Simulation summary

According to DFT-HSE06, Bi₂SnTe₄ (space group R3̄m) (remark: without spin-orbit coupling) has a theoretical band gap of 0.83 eV.
At the r2SCAN+U+rVV10 level, TlAg₂VCl₆ (space group P1) shows an energy above hull of 50 meV/atom, a density of 4.63 g/cm³ and a formation energy with spin-orbit coupling of -1.026 eV/atom.